First-principles data

TiMo2 in P-3m1 | r2SCAN | elastic constant C13 169.7 GPa | elastic constant C33 259.2 GPa | elastic constant C44 82.57 GPa | Drude plasma energy (mean over directions) 5.969 eV | Drude plasma energy (in the basal plane) 5.888 eV | Drude plasma energy (along c) 6.126 eV
YGaN$_2$ in P-4m2 | LAK | elastic constant C13 118.6 GPa | elastic constant C33 198.2 GPa | elastic constant C44 35.86 GPa | Poisson's ratio (Hill average) 0.370 | longitudinal speed of sound in a polycrystal 6.000 km/s | transverse speed of sound in a polycrystal 2.723 km/s